DFT results

r2SCAN meta-GGA run on monoclinic Zn7Au2Ag2 (C2/m) finished: C11 = 155 GPa, C12 = 103 GPa, C13 = 85.4 GPa, C22 = 123 GPa, C23 = 112 GPa, C33 = 147 GPa
r2SCAN meta-GGA run on monoclinic MnY4S7 (Cm) finished: C46 = 0.5 GPa
r2SCAN meta-GGA run on trigonal AlLaTeO6 (P-31c) finished: C11 = 282 GPa, C12 = 119 GPa, C13 = 93.3 GPa, C33 = 203 GPa, C44 = 62.4 GPa, C15 = 30.1 GPa
r2SCAN meta-GGA run on Sc6CSe3S2 (C2/m) finished: C46 = 15.2 GPa
r2SCAN meta-GGA run on rhombohedral Ti7Ba2O16 (R-3) finished: C11 = 261 GPa, C12 = 194 GPa, C13 = 131 GPa, C33 = 391 GPa, C44 = 109 GPa, C14 = 5.4 GPa
r2SCAN meta-GGA run on orthorhombic Mo2VB4 (Immm) finished: C11 = 616 GPa, C12 = 139 GPa, C13 = 189 GPa, C22 = 522 GPa, C23 = 211 GPa, C33 = 565 GPa
r2SCAN+rVV10 run on monoclinic Tb5Br8 (C2/m) finished: C46 = 2.6 GPa
r2SCAN+rVV10 run on triclinic C16H16CoN2O4 (P-1) finished: C11 = 21.6 GPa, C12 = 16.7 GPa, C13 = 11.4 GPa, C22 = 27.9 GPa, C23 = 27.2 GPa, C33 = 83.9 GPa
r2SCAN meta-GGA run on B8O (Cm) finished: C46 = -19.6 GPa
r2SCAN+U run on Ag2PdCr2O6 (C2/m) finished: C44 = 5.9 GPa, C55 = 4.8 GPa, C66 = 70.8 GPa, C15 = 2.7 GPa, C25 = 1.5 GPa, C35 = 6.9 GPa
r2SCAN meta-GGA run on Sr5Ag5Zn2 (C2/m) finished: C11 = 51.5 GPa, C12 = 28.4 GPa, C13 = 24.3 GPa, C22 = 46.8 GPa, C23 = 29.7 GPa, C33 = 43.1 GPa
r2SCAN meta-GGA run on monoclinic Au2CuLa2 (C2/m) finished: C44 = 17.8 GPa, C55 = 23.5 GPa, C66 = 13.0 GPa, C15 = 12.2 GPa, C25 = 10.4 GPa, C35 = 4.9 GPa
r2SCAN meta-GGA run on monoclinic RuPdO4 (P21/c) finished: C46 = -44.0 GPa
r2SCAN+U run on AgCoF3 (C2/m) finished: C11 = 95.6 GPa, C12 = 63.2 GPa, C13 = 51.4 GPa, C22 = 163 GPa, C23 = 72.9 GPa, C33 = 98.7 GPa
r2SCAN meta-GGA run on triclinic MnCa2N3 (P-1) finished: C11 = 135 GPa, C12 = 63.4 GPa, C13 = 70.5 GPa, C22 = 232 GPa, C23 = 72.0 GPa, C33 = 214 GPa
r2SCAN meta-GGA run on orthorhombic Na2S2O6·2H2O (Pnma) finished: C44 = 22.6 GPa, C55 = 16.9 GPa, C66 = 16.0 GPa